DFT results

RhSiSe$_{3}$Cl in Cm by r2SCAN+rVV10 => density ρ 4.71 g cm⁻³, decomposition energy ΔE$_{d}$ (compound minus competing phases) 20 meV per atom, energy of cohesion 4.06 eV/atom
yttrium bismuth oxide (Y$_{2}$BiO$_{5}$) in P-1 by r2SCAN+rVV10 => density ρ 6.68 g cm⁻³, decomposition energy ΔE$_{d}$ (compound minus competing phases) 55 meV per atom, energy of cohesion 6.06 eV/atom
MnPdPt intermetallic in I4/mmm by DFT-r2SCAN => density ρ 13.27 g cm⁻³, decomposition energy ΔE$_{d}$ (compound minus competing phases) 10 meV per atom, energy of cohesion 4.86 eV/atom, electronic density of states at the Fermi level N(E$_{F}$) 0.55 per eV per atom
amorphous Hf76Sc14Ta10 oxide by r2SCAN+rVV10 (remark: a learned potential made the glass) => density ρ 8.66 g cm⁻³